{"compound": "In2Al4P5Bi", "space_group": "P3m1", "method": "PET-OMAD-S (machine-learned potential)", "cell volume V [Å³]": 284.3, "number of formula units Z": 1}
{"compound": "V2Eu2SrO8", "space_group": "R-3m", "method": "r2SCAN", "volume of the conventional unit cell (hexagonal axes) [Å³]": 535.1, "number of formula units Z": 3, "volume per atom [Å³]": 13.72}
{"compound": "BaPd2Cd", "space_group": "Pmmn", "method": "r2SCAN+rVV10", "cell volume [Å³]": 199.4, "number of formula units Z": 2}
{"compound": "LiICl4", "space_group": "P-1", "method": "r2SCAN+D4", "volume of the unit cell [Å³]": 151.1, "number of atoms in the cell": 6}
{"compound": "ScAsSe", "space_group": "I4/mmm", "method": "r2SCAN", "unit-cell volume (12 atoms) [Å³]": 236.1}
{"compound": "Ga2Sc2InYN6", "space_group": "Cm", "method": "r2SCAN+SOC", "unit cell volume (24 atoms) [Å³]": 299.1, "volume per atom [Å³]": 12.46}
{"compound": "TaAgLi2O4", "space_group": "P-6m2", "method": "PBEsol", "unit cell volume (Z = 1) [Å³]": 102.2, "volume per atom [Å³]": 12.78}
{"compound": "Ga2ScLa", "space_group": "P4/mmm", "method": "BEEF-vdW", "cell volume [Å³]": 91.51, "number of atoms in the cell": 4}
{"compound": "Ruddlesden–Popper Ti3La2K2O10", "method": "PBE", "cell volume V [Å³]": 459.0, "number of formula units Z": 2}
{"compound": "ScAgSe2", "space_group": "P-421m", "method": "r2SCAN", "cell volume (8 atoms) [Å³]": 175.4}
{"compound": "SnSi3CGe3", "space_group": "Pmm2", "method": "GFN1-xTB (tight binding)", "unit cell volume (Z = 1) [Å³]": 164.0}
{"compound": "PtRh2Mo", "space_group": "Pmm2", "method": "PBEsol", "conventional cell volume [Å³]": 56.91, "number of formula units Z": 1, "volume per atom [Å³]": 14.23}
{"compound": "PbSnBe2As4", "space_group": "I-4", "method": "PET-MAD-S 1.6 (machine-learned potential)", "unit cell volume (16 atoms) [Å³]": 365.4}
{"compound": "β-quartz GeO2", "method": "rigid-ion Morse (force field)", "volume of the unit cell (Z = 3) [Å³]": 153.8}
{"compound": "Pt8Si3", "space_group": "I4/mcm", "method": "r2SCAN", "unit cell volume (44 atoms) [Å³]": 652.1}
{"compound": "Y2SmPmN4", "space_group": "P2/m", "method": "r2SCAN", "cell volume V (8 atoms) [Å³]": 124.2}